r2SCAN+rVV10 predicts that triclinic CuAlCOCl₄ [No. 2] has an electron effective mass m* of 18.00 mₑ. DFT (r2SCAN) gives orthorhombic CaFe₂SiC [No. 63] an electric field gradient Vzz at Ca of 1.42 ×10²¹ V/m², an EFG asymmetry parameter η at the Ca site of 0.49, a magnitude of the Ca quadrupole coupling constant of 1.40 MHz, a frequency of the uppermost Ca NQR line of 0.293 MHz, an electric field gradient Vzz at Fe of 3.58 ×10²¹ V/m² and an EFG asymmetry parameter η at the Fe site of 0.22. r2SCAN+rVV10 predicts that the (001) surface of Ba5TeSe4 [Immm] (ending in half a plane of BaTe over Se) has an outward shift δz of outer Ba atoms with respect to mid-slab of -0.26 Å and an outward shift δz of outer Te atoms with respect to mid-slab of 0.06 Å. DFT (r2SCAN) predicts that CdZnGe2P4 [I-4] has an electron polaron coupling constant α of 0.133, a polaron binding energy for electrons of 5.6 meV, an effective mass of the electron polaron of 0.25 mₑ, a valence-band Fröhlich constant of 0.175, a hole polaron stabilization energy of 7.4 meV and an average LO phonon energy of 42 meV. r2SCAN+rVV10 predicts that CsPt2Se3 [R-3m] (at 600 K) has a κL along a of 1.7 W/m·K, a κ_lat (b axis) of 1.7 W/m·K and a c-axis phonon thermal conductivity kph of 0.31 W/m·K. hybrid DFT (HSE06) predicts that NaCu2ThCl8 [P-1] has a calculated direct band gap of 1.05 eV and a calculated fundamental gap including spin–orbit effects of 1.05 eV. r2SCAN+U shifted to the HSE06 gap gives tetragonal BaCuFeAmO₅ [No. 99] an ordinary refractive index at 589 nm of 4.03 and a nc(589 nm) of 2.49. r2SCAN+U predicts that InUBr6 [R-3] has a modulus of the U atomic spin moment with SO coupling of 1.19 Bohr magnetons. hybrid DFT (HSE06) predicts that AgCuMgSiS4 [I-4] has an atomic volume of 20.4 Å³/atom. r2SCAN+U gives rhombohedral CoSi(BO₃)₂ [No. 148] a root mean square atomic displacement (O, ∥ c, 298 K) of 0.071 Å and an rms vibrational amplitude of oxygen in a direction perpendicular to c at 298 K of 0.058 Å. PBEsol+DMFT at 600 K with a fixed double counting gives orthorhombic TiFeAl [No. 63] (double counting: fixed, bands: pbesol, kelvin: 600) a smaller of the magnetic-ion shares of the valence and conduction band edge states in DMFT, taken as 0 when no gap exists or a wide band sets it of 0.00 %. DFT (r2SCAN) predicts that tetragonal Li₃AuO₃ [No. 136] has an electron polaron coupling constant α of 3.28, a polaron binding energy for electrons of 181 meV, an effective mass of the electron polaron of 3.3 mₑ, a valence-band Fröhlich constant of 3.81, a hole polaron stabilization energy of 212 meV and an average LO phonon energy of 52 meV. DFT (r2SCAN) gives Sc3Ag4Al4 [Immm] an ε2 at 0.5 eV excluding the intraband (Drude) term of 47, an ε2 at 0.75 eV excluding the intraband (Drude) term of 46, an ε2 at 1 eV excluding the intraband (Drude) term of 46, an ε2 at 1.25 eV excluding the intraband (Drude) term of 28, an ε2 at 1.5 eV excluding the intraband (Drude) term of 18 and an ε2 at 2 eV excluding the intraband (Drude) term of 12. r2SCAN + spin-orbit coupling gives trigonal SrMg₂As₂ [No. 164] a Seebeck coefficient at zero doping and T = 900 K of -354 uV/K. DFT (r2SCAN) predicts that rhombohedral Ti₃AlC [No. 166] has a unit-cell parameter a of 5.894 Å and a lattice parameter c of 7.216 Å. HSE06 + spin-orbit coupling predicts that negative charge carriers (e⁻) in tetragonal SrAgTeF [No. 129] has a Seebeck coefficient at 300 K and a carrier concentration of 1e+18 cm⁻³ of -316 uV/K, a Seebeck coefficient at 300 K and a carrier concentration of 1e+19 cm⁻³ of -139 uV/K and a Seebeck coefficient at 300 K and a carrier concentration of 1e+20 cm⁻³ of -38 uV/K. r2SCAN+U and HSE06 gives orthorhombic La₂NiO₃F₂ [No. 66] (remark: has imaginary modes) a high-frequency relative permittivity of 3.78, a refractive index (RI) of 1.94, a linear birefringence of 0.045, a sub-bandgap reflectance of 0.103, an electronic contribution to the polarizability of 12.2 Å³ per formula unit and a largest ωLO among the polar modes of 585 cm^-1. DFT (r2SCAN) gives cubic PdTi₂S₄ [No. 227] a net spin moment of 0.00 μB/atom. a dielectric-dependent hybrid + spin-orbit coupling predicts that the SrTiO₃/CaSnO₃ interface, strained to SrTiO₃ (001) has a valence band step from CaSnO₃ to SrTiO₃ of 1.109 eV, a calculated bandgap of SrTiO₃ of 3.447 eV and a calculated bandgap of CaSnO₃ of 5.189 eV. DFT (r2SCAN) gives orthorhombic Mn₂Fe₄Ge₂C [No. 69] an elastic constant C11 of 197 GPa, an elastic constant C12 of 155 GPa, an elastic constant C13 of 98.2 GPa, an elastic constant C22 of 246 GPa and an elastic constant C33 of 253 GPa. r2SCAN+rVV10 with HSE06 band edges gives Li on Mg's site in Mg3HgTe4 [P-43m] an unpaired-spin count for q = +1 of 0.00, an unpaired-spin count for q = 0 of 1 and an unpaired-spin count for q = -1 of 0.00. r2SCAN+rVV10 predicts that tetragonal Ag₂CuSbTe₄ [No. 121] has a volume-specific absorption cross-section σ_abs/V of a small sphere in H₂O (400–700 nm) of 14 μm²/μm³ and a volume-specific absorption cross-section σ_abs/V of a small sphere in H₂O (700–1350 nm) of 7.7 μm²/μm³. DFT (r2SCAN) gives CaMnPH [P4/nmm] a Weiss constant θ of -3590 K. DFT (r2SCAN) gives orthorhombic CaTiO₃ a ρ of 4.06 g/cc, a ΔE vs. competing phases of -32 meV atom⁻¹ and a crystal binding energy relative to isolated atoms of 6.50 eV per atom. In the lab, it shows a density of 4 g/cm³.